| Formula | Space group | Case | Method | Lowest optical phonon at the zone centre (negative if imaginary) [cm⁻¹] |
|---|---|---|---|---|
| RhCuAs | F-43m | - | vdW-DF3-opt1 | 156.6 |
| TeBr3 | Cm, No. 8 | at 1.5 GPa | optB88-vdW | 39.12 |